First-principles data

InGa2P3 [I-4m2, No. 119] | PBEsol | unit cell volume (Z = 2) 261.3 Å³
caesium hexafluorobromate [R-3m, No. 166] | r²SCAN | cell volume V (hexagonal axes) 439.9 Å³ | number of formula units Z 3 | volume per atom 18.33 Å³
ScPt3B [Cmm2, No. 35] | r²SCAN | cell volume 296.0 Å³ | number of atoms in the cell 20
MgMnGe2O6 [C2/c, No. 15] | r²SCAN+U | unit cell volume (40 atoms) 456.0 Å³ | volume per atom 11.40 Å³